DFT results

Hf₂Nb₂Zn in I4/mmm, no. 139; HSE; cell volume V (Z = 2): 190.3 Å³
orthorhombic perovskite KMnF₃ in Pnma, no. 62; r²SCAN+U; cell volume V (20 atoms): 293.0 Å³
Ga₄Al₂PAs₅ in Cm, no. 8; PW91; cell volume V: 559.0 Å³; number of atoms in the cell: 24
Re₂Cr in P3̄m1, no. 164; DFT-LDA; cell volume V (3 atoms): 40.57 Å³
La₂Cu₂Ga in P4/mbm, no. 127; GGA-PBEsol; cell volume V: 219.4 Å³; number of formula units Z: 2
Cu₃CrSe₄ in P4̄3m, no. 215; r²SCAN; cell volume V: 175.2 Å³; number of formula units Z: 1; volume per atom: 21.90 Å³
Zn₃SbI₃ in Pm, no. 6; GGA-PBEsol; cell volume V (Z = 1): 232.2 Å³
Zr₃TaAl₂C₂ in P3̄m1, no. 164; GGA-PBEsol; cell volume V (16 atoms): 259.9 Å³
Mg2Zn in I4/mmm; PET-OMAD-S (machine-learned potential); cell volume V: 114.0 Å³; number of atoms in the cell: 6
Pu₄Ru₃Hg₂ in P3̄m1, no. 164; GGA-PBE; cell volume V: 382.5 Å³; number of atoms in the cell: 18
Ca4CoO5 in R-3m; r²SCAN; cell volume V (hexagonal axes, 30 atoms): 382.8 Å³
Na₂Li₂Ca₄SbAsP₂ in Pm, no. 6; HSE; cell volume V: 317.9 Å³; number of formula units Z: 1
PdAgSn₈ in C222, no. 21; PET-OMat-S (machine-learned potential); cell volume V (Z = 2): 516.4 Å³
Pt2AgB in P-6m2; r²SCAN; cell volume V: 55.80 Å³; number of formula units Z: 1
He₂MoS₂ in P3m1, no. 156; r²SCAN+rVV10; cell volume V: 99.85 Å³; number of atoms in the cell: 5; volume per atom: 19.97 Å³
Ti₂FePtSb₂ in I4̄2d, no. 122; MACE-MPA-0 (machine-learned potential); cell volume V (Z = 4): 435.1 Å³
CeO2 in I41/amd; r²SCAN; cell volume V: 215.4 Å³; number of atoms in the cell: 12
KAlGeO₄ in I4̄, no. 82; PBEsol+D3(BJ); cell volume V: 220.3 Å³; number of atoms in the cell: 14; volume per atom: 15.73 Å³
CS₂ in Cmce, no. 64; rVV10; cell volume V: 297.3 Å³; number of formula units Z: 4
BaMgPdSn₂ in P4/nmm, no. 129; r²SCAN; cell volume V: 267.1 Å³; number of formula units Z: 2
TeS₂ in R3̄m, no. 166; r²SCAN+D3(BJ); cell volume V (hexagonal axes): 222.9 Å³; number of formula units Z: 3
ScZr8 in P6/mmm; r²SCAN; cell volume V: 207.8 Å³; number of formula units Z: 1
Hf₂Ta₃Sb₄ in Cm, no. 8; PET-MAD-S 1.6 (machine-learned potential); cell volume V: 396.6 Å³; number of formula units Z: 2
Gd₂La₂ON₃ in Pm, no. 6; r²SCAN; cell volume V (8 atoms): 132.7 Å³
CoI3 in R-3; rVV10; cell volume V (hexagonal axes): 757.2 Å³; number of formula units Z: 6
LuGaB₂O₆ in R3̄, no. 148; GGA-PBEsol; cell volume V (hexagonal axes, 30 atoms): 296.2 Å³
Ba₂Au₃Si in Pmm2, no. 25; GGA-PBEsol; cell volume V (Z = 1): 160.4 Å³
hcp Tm in P63/mmc; PBEsol, at 300 K with vibrations, on the crystal relaxed again in that; cell volume V (2 atoms): 57.88 Å³; volume per atom: 28.94 Å³
Ti2TaNbGe4As4 in I4mm; DFT-LDA; cell volume V: 388.6 Å³; number of formula units Z: 2
Ga₄Al₃Sb₄As₃ in Imm2, no. 44; GGA-PBEsol; cell volume V (Z = 2): 733.2 Å³; volume per atom: 26.19 Å³
DyAg₃Ga₂ in P6/mmm, no. 191; GGA-PBEsol; cell volume V: 114.3 Å³; number of atoms in the cell: 6
Cs₂YbCl₄ in I4/mmm, no. 139; r²SCAN+rVV10; cell volume V: 485.8 Å³; number of atoms in the cell: 14